First-principles data

r2SCAN shifted to the HSE06 gap gives CaH4C4O6 (C2221, #20) a refractive index n along [100] at λ = 589 nm of 1.74, a real part of the refractive index for E ∥ b at 589 nm of 1.67 and a refractive index for 589 nm light polarised parallel to the c-axis of 1.58.